Simulation summary

At the PET-MAD-S 1.6 (machine-learned potential) level, monoclinic Al$_{6}$P$_{3}$SbAs$_{2}$ [#5] shows a volume of the unit cell (Z = 2) of 544.6 Å³.